First-principles data

Compound; Symmetry; Method; Result
CsMnAs; P4/nmm; r2SCAN meta-GGA; unit-cell volume (6 atoms) 176.6 Å³
F6OsRb; R-3m; vdW-DF2; unit-cell volume (hexagonal axes, 24 atoms) 410.1 Å³
AlTaW2; Fm-3m; BEEF-vdW; "unit-cell volume 261.6 Å³; number of atoms in the cell 16; volume per atom 16.35 Å³"
Mg2ScIn; P4/mmm; DFT-LDA; unit-cell volume (4 atoms) 83.29 Å³
SSbSc2; R3m; mBEEF; "unit-cell volume (hexagonal axes) 263.4 Å³; number of atoms in the cell 12; volume per atom 21.95 Å³"
HgPb2S5Sn2; Cm; PET-OMat-S (machine-learned potential); unit-cell volume (Z = 2) 511.1 Å³
CuH4Zr3; P4/mmm; r2SCAN meta-GGA; "unit-cell volume 89.92 Å³; number of formula units Z 1"
cubic double perovskite Ba2CaMoO6; -; PET-MAD-S 1.6 (machine-learned potential); unit-cell volume (40 atoms) 589.3 Å³